r²SCAN predicts that Al₂CuRh (space group Fm3̄m) has a net magnetic moment per formula unit of 0.00 μB.
r²SCAN predicts that ClMoO₃Rb (space group Cm) has a net magnetic moment per formula unit of 0.00 μB.
r²SCAN gives HfPd (space group Pnma) a net magnetic moment per formula unit of 0.00 μB.
r²SCAN predicts that AgFe₂SbTe₄ (space group Aem2) (remark: doubtful: it relaxed to a cell whose proportions differ from the given one's by over 8%) has a net magnetic moment per formula unit of 0.04 μB.
TM predicts that Fe₂MoPt₃ (space group P4/mmm) (remark: other calculations of this phase find no net moment) has a net magnetic moment per formula unit of 6.82 μB.
r2SCAN+U gives Na₄NiO₃ (space group Cc) (remark: the magnetic order is undecided) a net magnetic moment per formula unit of 2.0 μB.
HSE06 gives NdTa₇O₁₉ (neodymium heptatantalate) (space group P1) (remark: 4f moments left out) a net magnetic moment per formula unit of 0.00 μB.
r²SCAN predicts that CoPd₃ (space group Pmmn) (remark: another spin order may be lower) has a net magnetic moment per formula unit of 3.04 μB.